Calculated properties

GeTe (germanium telluride) (space group #31) by r²SCAN with independent particles and optB86b-vdW's gap, where absorption reaches 1 per μm (remark: by direct transitions alone, 0.19 eV above the indirect gap) => photon energy at which absorption reaches 1 per μm 0.69 eV